Crystal	Symmetry	Case	Theory	(+/-) thermodynamic transition level above the valence band edge [eV]	(+/-) thermodynamic transition level below the conduction band edge [eV]
La4SiO8	Pnma	P on Si's site	r2SCAN with HSE06 band edges	4.31	1.39